Computed values

trigonal Hf1 Pt1 S8 Sn2 in P3m1, (0001)-plane biaxial strain: +3.6%
functional: LDA
median energy of optical transitions: 3.546 eV
E_strain: 27.19 meV atom⁻¹
avg. in-plane stress (+ = tension): 5.740 GPa

orthorhombic B2 Fe1 Nb1 in Pnma
functional: r²SCAN
mean atomic volume: 9.8 Å³ per atom

maricite NaNiPO4 in Pnma
functional: HSE06
electronic part of the relative permittivity (ε_el): 2.96
index of refraction (n): 1.72
linear birefringence: 0.005
normal-incidence reflectivity from ε_∞: 0.070
electronic part of the polarisability (α_el): 6.92 Å³ per formula unit

monoclinic C10H12Se4 in P21/c
functional: r²SCAN+rVV10
ΔE_hull: 331 meV atom⁻¹
atomization energy per atom: 4.28 eV atom⁻¹
theoretical density: 2.44 g/cc

orthorhombic Ba1 Np1 O5 Rb2 in Immm
functional: r²SCAN+U
ΔE_hull: 4 meV atom⁻¹
theoretical density: 5.97 g/cc

monoclinic B2F4 (diboron tetrafluoride) in P21/c
functional: the Bethe-Salpeter equation (on r²SCAN's bands)
E_b^BSE (lowest singlet exciton): 3.856 eV
energy of the lowest singlet exciton relative to the lowest triplet: 1614.0 meV
first bright exciton's oscillator strength in its most strongly absorbed polarisation: 1.52 per nm³
total oscillator strength of the lowest bright exciton: 0.51 per nm³
splitting between the lowest singlet and the first non-dark singlet: 0.000 meV
E(first bright exciton) − E(S_1): 0.000 meV

trigonal S6 Se4 Sn3 V2 in P3m1
functional: r²SCAN+rVV10
E_form: -0.65 eV atom⁻¹

orthorhombic O1 Ru1 Zr3 in Cmcm, temperature: 300
functional: self-consistent phonons (a learned potential corrected by r²SCAN, on DFT's structure as the potential relaxed it when warm)
lowest static phonon frequency in the supercell at 300 K (SCPH, r2SCAN-corrected potential): 1 cm-1
static frequency of the softest cell-doubling mode at 300 K (SCPH, r2SCAN-corrected potential): 1 cm-1
static SCPH frequency of the lowest zone-center optical mode at 300 K using an r2SCAN-corrected MLIP: 75 cm-1
degree of anharmonicity at 300 K with zero-point vibrations included (SCPH, ML potential corrected to r2SCAN): 0.23
equilibrium volume at 300 K (SCPH, r2SCAN-corrected MLIP): 16.94 Å³ per atom
F_vib(300 K, SCPH, r2SCAN-corrected MLIP): -9.2 meV atom⁻¹

monoclinic In1 Nb3 Sn1 in P21/m
functional: r²SCAN
mean imaginary dielectric constant ε₂ due to interband transitions at wavelengths of 800 to 2500 nm: 34

orthorhombic F2 O1 Rb4 in Pbam
functional: r²SCAN+rVV10
c-axis hole effective mass: 3.0 mₑ

Mg7FeSi4O16 in P-1
functional: r²SCAN+U
Fe local moment: 3.48 Bohr magnetons

tetragonal In1 Ir5 Sc2 Si2 in P4/mbm
functional: r²SCAN
n(In 5p) per atom summed over filled states: 2.3
centroid of the occupied In 5p PDOS (E_F = 0): -3.93 eV
n(Si 3p) per atom summed over filled states: 2.8
centroid of the occupied Si 3p PDOS (E_F = 0): -5.35 eV

triclinic Fe1 Ge1 H6 O6 in P1
functional: HSE06+D3
remark: D3 may have made this false
mean atomic volume: 7.4 Å³ per atom

monoclinic ordered ZnTe0.5S0.5 in Cm
functional: r²SCAN
vibrational free energy at 50 K: 30 meV atom⁻¹
vibrational free energy at 100 K: 25 meV atom⁻¹
vibrational free energy at 200 K: 4 meV atom⁻¹
vibrational free energy at 298 K: -27 meV atom⁻¹
vibrational free energy at 600 K: -167 meV atom⁻¹
vibrational free energy at 1000 K: -412 meV atom⁻¹

monoclinic Na2SeO3 (sodium selenite) in P21/c
functional: r²SCAN
single-crystal elastic constant C11: 65.4 GPa
single-crystal elastic constant C12: 26.1 GPa
single-crystal elastic constant C13: 24.4 GPa
single-crystal elastic constant C22: 81.7 GPa
single-crystal elastic constant C23: 21.6 GPa
single-crystal elastic constant C33: 56.2 GPa

wurtzite-derived beryllium silicon nitride, Fe(Be), at the allowed chemical potentials that minimize its formation energy
functional: r²SCAN with HSE06 band edges
defect formation energy at the valence band maximum (q = -3): 19.57 eV